Simulation summary

Formula	System	Theory	Remark	Binding energy (positive if they attract) (v_Ge(-4) + H_i(+1) → v_Ge–H_i(-3)) [eV]
alpha-quartz GeO$_{2}$	Ge-site vacancy neighboring a H interstitial	PBE0	v_Ge–H_i(-3) may not be converged; v_Ge–H_i can rearrange into a lower defect; v_Ge(-4) may not be converged; v_Ge can rearrange into a lower defect	4.11